According to DFT (r2SCAN), monoclinic Ca1 O5 Te1 Zn1 (C2/c, No. 15) has a mean Bader charge (Ca) of 1.66 e, a mean Bader charge (Zn) of 1.35 e, a mean Bader charge (Te) of 3.46 e and a mean Bader charge (O) of -1.29 e.
According to r²SCAN+U, orthorhombic Sr3Fe2CmO8 (Amm2, No. 38) has a mean Bader charge (Sr) of 1.59 e, a mean Bader charge (Fe) of 1.92 e, a mean Bader charge (Cm) of 2.08 e and a mean Bader charge (O) of -1.34 e.
At the DFT (r2SCAN) level, CaYNi2Ge4 (Amm2) shows a mean Bader charge (Ca) of 1.39 e, a mean Bader charge (Y) of 1.72 e, a mean Bader charge (Ni) of -0.56 e and a mean Bader charge (Ge) of -0.50 e.
According to DFT (r2SCAN), Li2PaPt2 (R-3m) has a mean Bader charge (Li) of 0.84 e, a mean Bader charge (Pa) of 1.79 e and a mean Bader charge (Pt) of -1.74 e.